TiV2C2N (C2) by HSE03 => volume of the conventional unit cell 107.5 Å³, number of formula units Z 2
Rh7Li (Fm-3m) by HSE12s => volume of the conventional unit cell 419.3 Å³, number of formula units Z 4, volume per atom 13.10 Å³
W3GeSi5 (I4mm, no. 107) by DFT (r2SCAN) => volume of the conventional unit cell (Z = 2) 246.4 Å³
LaLuNb2O8 (C2) by SevenNet-l3i5 (machine-learned potential) => volume of the conventional unit cell (Z = 2) 317.3 Å³
BiSr2KO5 (Immm, no. 71) by DFT (r2SCAN) => volume of the conventional unit cell 306.2 Å³, number of atoms in the cell 18
hexagonal trisodium antimonide by DFT-PBE => volume of the conventional unit cell 239.0 Å³, number of atoms in the cell 8, volume per atom 29.87 Å³
Ni3PtFe (I4mm, no. 107) by DFT-PBE => volume of the conventional unit cell 121.8 Å³, number of atoms in the cell 10
Al2CdW (I4/mmm, no. 139) by optB88-vdW => volume of the conventional unit cell 133.8 Å³, number of atoms in the cell 8
Y2Si3 (Cmcm, no. 63) by DFT (r2SCAN) => volume of the conventional unit cell (Z = 4) 400.6 Å³, volume per atom 20.03 Å³
Cs6OTe2 (Fm-3m) by DFT (r2SCAN) => volume of the conventional unit cell 1550 Å³, number of formula units Z 4
Sn2AuSr (Cmcm, no. 63) by DFT (r2SCAN) => volume of the conventional unit cell (Z = 4) 442.4 Å³, volume per atom 27.65 Å³
BaInS2Cl (Pmc21) by r2SCAN+rVV10 => volume of the conventional unit cell (10 atoms) 275.9 Å³
Al4N2AsSb (P-42m) by DFT (r2SCAN) => volume of the conventional unit cell (Z = 1) 132.7 Å³
Al2Cu4HfCa (P-6m2, no. 187) by rVV10 => volume of the conventional unit cell 135.5 Å³, number of atoms in the cell 8
SFWO (Fm-3m, no. 225) by DFT (r2SCAN) => volume of the conventional unit cell (40 atoms) 496.1 Å³
AuAlTe2 (P-3m1) by DFT (r2SCAN) => volume of the conventional unit cell 98.18 Å³, number of formula units Z 1, volume per atom 24.54 Å³
CaGe3Te4 (R3m, no. 160) by r2SCAN+rVV10 => volume of the conventional unit cell (hexagonal axes) 702.5 Å³, number of atoms in the cell 24
YLa3O6 (P3m1, no. 156) by DFT (LDA) => volume of the conventional unit cell (10 atoms) 149.0 Å³, volume per atom 14.90 Å³
IrNb (Pnma, no. 62) by HISS => volume of the conventional unit cell 252.6 Å³, number of formula units Z 8
Sr4V2O21Se6 (Fdd2, no. 43) by PBE0 => volume of the conventional unit cell 4100 Å³, number of atoms in the cell 264
NiCo2ZrSi5 (P3m1, no. 156) by DFT (r2SCAN) => volume of the conventional unit cell (9 atoms) 125.5 Å³, volume per atom 13.94 Å³
MoTa2Se8 (Cmmm, no. 65) by DFT-PBE => volume of the conventional unit cell 657.9 Å³, number of formula units Z 2
UTl2Rb3S6 (C2/m, no. 12) by r2SCAN+rVV10 => volume of the conventional unit cell (Z = 2) 689.8 Å³, volume per atom 28.74 Å³
NbCu3Te2S2 (Cmm2, no. 35) by DFT (r2SCAN) => volume of the conventional unit cell 375.8 Å³, number of atoms in the cell 16